{"compound": "F2Ga2MoO8W", "space_group": "No. 115", "method": "PET-OMat-S (machine-learned potential)", "unit-cell volume [Å³]": 192.6, "number of atoms in the cell": 14, "volume per atom [Å³]": 13.76}
{"compound": "AgGaSTe", "space_group": "No. 9", "method": "r2SCAN+rVV10", "unit-cell volume [Å³]": 405.4, "number of formula units Z": 4}
{"compound": "Ga3Sc2Zn3", "space_group": "No. 47", "method": "DFT-r2SCAN", "unit cell volume (Z = 1) [Å³]": 131.7}
{"compound": "ordered Rb0.5K0.5Br", "space_group": "No. 166", "method": "r2SCAN+SOC", "unit cell volume (hexagonal axes, 12 atoms) [Å³]": 464.7, "volume per atom [Å³]": 38.72}
{"compound": "CoCr4FeS8", "space_group": "No. 216", "method": "DFT-PBEsol", "remark": "not the ground state; doubtful", "conventional cell volume [Å³]": 890.9, "number of atoms in the cell": 56}
{"compound": "AsHf2NiP", "space_group": "No. 194", "method": "DFT-r2SCAN", "conventional cell volume (10 atoms) [Å³]": 162.4, "volume per atom [Å³]": 16.24}
{"compound": "BN", "space_group": "Fm-3m", "method": "PET-OMAD-S (machine-learned potential)", "volume of the conventional unit cell [Å³]": 42.24, "number of atoms in the cell": 8}
{"compound": "PdB", "space_group": "P-3m1", "method": "DFT-r2SCAN", "volume of the conventional unit cell (4 atoms) [Å³]": 44.16}